{"compound": "monoclinic Fe3Co7", "space_group": "C2/m", "method": "r2SCAN+rVV10", "M_tot per f.u. [μB]": 21.93}
{"compound": "trigonal CuTi3S6", "space_group": "P-3m1", "method": "DFT-r2SCAN", "M_tot per f.u. [μB]": 0.00}
{"compound": "CrNi2Rh", "space_group": "P4/mmm", "method": "DFT-r2SCAN", "M_tot per f.u. [μB]": 1.3}
{"compound": "orthorhombic OsGaAl", "space_group": "Fdd2", "method": "DFT-r2SCAN", "M_tot per f.u. [μB]": 0.00}